{"formula": "eldfellite (FeNaO₈S₂)", "xc": "r2SCAN+U", "vibrational Helmholtz energy A_vib at 50 K [meV per atom]": 90, "vibrational Helmholtz energy A_vib at 100 K [meV per atom]": 89, "vibrational Helmholtz energy A_vib at 200 K [meV per atom]": 80, "vibrational Helmholtz energy A_vib at 298 K [meV per atom]": 64, "vibrational Helmholtz energy A_vib at 600 K [meV per atom]": -15, "vibrational Helmholtz energy A_vib at 1000 K [meV per atom]": -171}
{"formula": "CGa₆Ta₁₀", "sg": "P-31m, No. 162", "case": "Pb_Ga, 1/12 substitution", "xc": "PBEsol", "substitution energy E_sub [eV]": 2.23}
{"formula": "ordered Ga₀.₂In₀.₈As₀.₆P₀.₄", "sg": "R3m, No. 160", "case": "pressure: 2 GPa", "xc": "r2SCAN", "remark": "without LO-TO splitting", "highest-frequency Γ mode without LO–TO splitting [1/cm]": 342}
{"formula": "FeRuZr₂", "sg": "P4/mmm, No. 123", "xc": "r2SCAN", "occupation n_4d per Zr atom": 3.0, "DOS-weighted average of E − EF over occupied Zr 4d states [eV]": -2.45, "occupation n_3d per Fe atom": 6.9, "DOS-weighted average of E − EF over occupied Fe 3d states [eV]": -1.62, "occupation n_4d per Ru atom": 7.4, "DOS-weighted average of E − EF over occupied Ru 4d states [eV]": -2.63}
{"formula": "Ir₅Mo₄V", "sg": "P4/mmm, No. 123", "xc": "r2SCAN", "shear modulus [GPa]": 179, "Young's modulus (Y) [GPa]": 454, "Poisson coefficient": 0.27, "ρ_calc [g/cc]": 16, "bulk modulus (K) [GPa]": 326, "universal anisotropy index A^U": 0.66}
{"formula": "La₂MnRu₃", "sg": "R-3m, No. 166", "xc": "PBEsol", "remark": "without LO-TO splitting", "highest-frequency Γ mode without LO–TO splitting [1/cm]": 231}
{"formula": "ordered W₀.₅Mo₀.₅", "sg": "Cmmm, No. 65", "xc": "r2SCAN", "⟨ε2^inter⟩ (800–2500 nm)": 20}
{"formula": "Al₂₀Cr₂U", "sg": "Fd-3m, No. 227", "xc": "r2SCAN", "uranium 6d density of states at the Fermi energy per eV per uranium atom": 0.50, "uranium 5f density of states at the Fermi energy per eV per uranium atom": 2.53, "chromium 3d density of states at the Fermi energy per eV per chromium atom": 0.87, "aluminum 3p density of states at the Fermi energy per eV per aluminum atom": 0.20}